MgZnSiO4 (space group Imma)
functional: SevenNet-0 (machine-learned potential)
cell volume (Z = 4): 276.5 Å³
volume per atom: 9.874 Å³

ZnPtO3 (space group No. 148)
functional: r²SCAN
volume of the unit cell (hexagonal axes, 30 atoms): 325.5 Å³

GaAlNAs (space group No. 160)
functional: r²SCAN
unit-cell volume (hexagonal axes): 193.6 Å³
number of formula units Z: 3

Hf2TaNbC4 (space group No. 10)
functional: r2SCAN+SOC
cell volume: 94.01 Å³
number of atoms in the cell: 8

Y4MgS2 (space group No. 63)
functional: r²SCAN
conventional cell volume: 716.0 Å³
number of atoms in the cell: 28

CsCl-type TiRe
functional: PBEsol
volume of the conventional unit cell: 29.32 Å³
number of formula units Z: 1

ScAl2N3 (space group No. 8)
functional: SevenNet-0 (machine-learned potential)
volume of the conventional unit cell: 285.1 Å³
number of formula units Z: 4
volume per atom: 11.88 Å³

GaSb2Se (space group No. 160)
functional: r²SCAN
remark: doubtful: it relaxed to a cell whose proportions differ from the given one's by over 8%
unit cell volume (hexagonal axes): 333.1 Å³
number of formula units Z: 3
volume per atom: 27.76 Å³